| formula | space group | method | plasma frequency [eV] | rms Fermi velocity [×10⁵ m/s] | resistivity times mean free path [×10⁻¹⁶ Ω m²] | lowest plasma frequency [eV] | highest plasma frequency [eV] | resistivity times mean free path along best axis [×10⁻¹⁶ Ω m²] |
|---|---|---|---|---|---|---|---|---|
| LaTiSi | P4/nmm | r²SCAN | 1.88 | 2.55 | 38.3 | 1.74 | 2.13 | 29.4 |
| monoclinic ordered Y₂Te₂.₅Se₀.₅ | C2/m, monoclinic | r2SCAN+rVV10 | 0.47 | 2.21 | 532 | 0.33 | 0.53 | 427 |
| monoclinic Y₈RhPd₂ | C2/m, monoclinic | r²SCAN | 2.30 | 2.44 | 23.9 | 1.80 | 2.76 | 16.7 |
| rhombohedral NiMnTe₆ | R-3, rhombohedral | r²SCAN | 2.84 | 3.75 | 24.9 | 2.67 | 3.15 | 21.2 |
| La7Rh17P12 | C2/m | r²SCAN | 1.63 | 2.07 | 41.1 | 1.01 | 2.26 | 22.3 |
| orthorhombic La₁₁Ni₄Al₉ | Cmmm, orthorhombic | r²SCAN | 2.39 | 3.01 | 28.4 | 1.60 | 3.46 | 14.4 |
| tetragonal ScNi₅Al₂ | I4/mmm, tetragonal | r²SCAN | 3.47 | 4.10 | 18.3 | 3.24 | 3.59 | 16.7 |
| tetragonal Sr₂RhZn₃Ge₄ | P-4m2, tetragonal | r²SCAN | 5.12 | 6.80 | 13.9 | 3.08 | 5.89 | 10.9 |
| monoclinic Y₂ZrAu₆ | C2/m, monoclinic | r²SCAN | 3.14 | 4.54 | 24.8 | 2.66 | 3.83 | 17.8 |
| tetragonal La₂Rh₄PtGe₃ | P-4m2, tetragonal | r²SCAN | 3.19 | 3.61 | 18.4 | 1.68 | 3.73 | 13.9 |
| tetragonal ThTcAsN | P4/nmm, tetragonal | r²SCAN | 2.84 | 4.47 | 28.9 | 0.44 | 3.46 | 19.4 |
| Ba6Rh2PdAu | R3 | r²SCAN | 2.25 | 3.39 | 34.8 | 1.98 | 2.71 | 25.3 |
| tetragonal Hf₁₂In₃Bi | P4/mmm, tetragonal | r²SCAN | 2.83 | 3.27 | 21.0 | 2.46 | 3.00 | 18.9 |
| LaYNi2 | Pmc21 | r²SCAN | 2.76 | 3.11 | 21.3 | 2.35 | 2.96 | 18.4 |
| MgPtSi | Pnma | r²SCAN | 5.18 | 7.63 | 15.0 | 4.44 | 5.65 | 12.3 |
| CaPtCuSi2 | I-4m2 | r²SCAN | 5.40 | 6.64 | 12.0 | 5.31 | 5.59 | 11.6 |
| Ba2PdBi6 | P-3m1 | r2SCAN+rVV10 | 3.65 | 4.47 | 19.0 | 2.96 | 3.95 | 16.2 |
| orthorhombic V₃Ir₃Pt₂ | Immm, orthorhombic | r²SCAN | 4.25 | 3.91 | 11.9 | 3.24 | 4.85 | 9.00 |
| tetragonal ScAg₂Zn | I-4m2, tetragonal | r²SCAN | 5.27 | 6.34 | 11.5 | 4.16 | 5.75 | 9.80 |
| rhombohedral Mg₄Au₃As | R-3m, rhombohedral | r²SCAN | 6.19 | 9.72 | 12.9 | 6.10 | 6.24 | 12.7 |
| Y2Pd5Cu | Pbam | r²SCAN | 4.16 | 7.85 | 23.2 | 3.94 | 4.32 | 21.7 |
| tetragonal Y₄ZrSb₅ | I4/mmm, tetragonal | r2SCAN+rVV10 | 2.78 | 5.74 | 37.6 | 2.16 | 3.04 | 32.2 |
| HoAuAl | Pnma | r²SCAN | 3.58 | 4.45 | 18.6 | 2.70 | 4.63 | 10.9 |
| orthorhombic Y₂AgIn₃ | Fmmm, orthorhombic | r²SCAN | 3.70 | 5.03 | 19.3 | 3.47 | 3.85 | 17.8 |
| NbRuSn | P-62m | r²SCAN | 2.68 | 3.47 | 24.7 | 1.96 | 3.72 | 13.0 |
| orthorhombic MgZn₂Al | Cmcm, orthorhombic | r²SCAN | 5.89 | 11.0 | 16.6 | 4.74 | 7.16 | 11.5 |
| ZnMnCrS4 | Imma | r²SCAN | 1.81 | 2.88 | 47.6 | 1.50 | 2.09 | 38.4 |
| CaMg9Al3 | C2/m | r²SCAN | 4.84 | 7.11 | 16.1 | 4.46 | 5.44 | 13.7 |
| orthorhombic Mg₃Al | Imm2, orthorhombic | r²SCAN | 7.61 | 10.9 | 9.78 | 7.48 | 7.81 | 9.19 |
| In2Ta3Se6 | P-6m2 | r2SCAN+rVV10 | 1.87 | 3.23 | 47.7 | 1.25 | 2.11 | 37.6 |
| Ti4Sn2C | I4/mmm | r²SCAN | 1.96 | 2.51 | 34.4 | 1.39 | 2.19 | 28.2 |
| MgTi4Se8 | R-3m | r²SCAN | 1.89 | 2.52 | 37.9 | 0.80 | 2.24 | 27.2 |